Calculated properties

According to r2SCAN+rVV10, Ba5PtSb2 (Pnma, no. 62) has a conventional cell volume (Z = 4) of 1242 Å³.
At the r2SCAN+D3(BJ) level, Sn5ZnO6 (Pm) shows a unit cell volume (Z = 1) of 206.9 Å³.
At the MACE-MPA-0 (machine-learned potential) level, tetragonal zircon BiVO4 (I41/amd) shows a volume of the conventional unit cell of 355.4 Å³, a number of formula units Z of 4 and a volume per atom of 14.81 Å³.
At the optB88-vdW level, hafnon (HfSiO4) shows a unit cell volume of 258.5 Å³ and a number of formula units Z of 4.